Computed values

orthorhombic YRhGe (space group Pnma, #62), compare: elements by GGA-PBE → band-gap energy calculated with the Perdew–Burke–Ernzerhof functional 0.00 eV
brucite-type iron dihydroxide, compare: mixture by GGA-PBE → band-gap energy calculated with the Perdew–Burke–Ernzerhof functional 0.33 eV
monoclinic LiBPO4F (space group P21, #4), compare: mixture by GGA-PBE → band-gap energy calculated with the Perdew–Burke–Ernzerhof functional 6.45 eV